Simulation summary

BaCa3Au intermetallic [#221] by DFT (r2SCAN) -> site-projected magnetic moment of Ba 0.17 Bohr magnetons
V12FeAl3 [Pmmm] by DFT (r2SCAN) -> site-projected magnetic moment of Fe -1.73 Bohr magnetons